Calculations on Cl2 Cs4 Se1 [No. 65] with DD-r²SCANH with spin-orbit coupling yield a smallest vertical gap relative to the band gap Eg, both from DD-r2SCANH of 0.14 eV.

Calculations on free holes in I1 N1 Zr1 [No. 166] with HSE06 with spin–orbit coupling yield a (S²σ/τ)_max at room temperature of 4.1 ×10¹⁰ W/(m K² s), a (S²σ/τ)_max at T = 600 K of 11 ×10¹⁰ W/(m K² s) and a (S²σ/τ)_max at T = 900 K of 19 ×10¹⁰ W/(m K² s).

Calculations on Br2 Ca2 Cu1 O2 [No. 139] with r²SCAN+rVV10 yield a theoretical direct band gap of 1.20 eV.

Calculations on Ba2NiSn3 [Fmmm] with DFT-r2SCAN yield an electron occupation of the 5p subshell per tin atom of 3.3 and a tin 5p band centre (filled states only, Fermi level at zero) of -2.03 eV.

With DFT-r2SCAN, we obtain for In3 Sn1 Sr2 [No. 8] an average QTAIM charge of Sr of 1.33 e, an average QTAIM charge of In of -0.56 e and an average QTAIM charge of Sn of -0.99 e.

With r²SCAN+rVV10, we obtain for CrTeBr [P3m1] an E_above_hull of 0.0 meV per atom, an atomisation energy per atom of 3.32 eV per atom, a volumetric mass density of 5.40 g cm⁻³ and a ΔHf (incl. SOC) of -0.733 eV per atom.

Calculations on Ba1 Se2 [No. 141] with r²SCAN+rVV10 yield a conduction-band density-of-states effective mass of 0.43 m_0, a conduction band effective density of states Nc at room temperature of 7.1e+18 cm⁻³, an E_CB2 − E_CB1 of 0.41 eV, an effective mass (holes) of 0.82 m_0, a m*_DOS,h of 2.6 m_0 and an effective valence band density of states (300 K) of 1.1e+20 cm⁻³.

With DFT-r2SCAN, we obtain for Ca1 In4 Y3 [No. 166] a σ_abs/V for a small spherical nanoparticle in water at λ = 400–700 nm of 14 μm²/μm³ and a σ_abs/V for a small spherical nanoparticle in water at λ = 700–1350 nm of 4.5 μm²/μm³.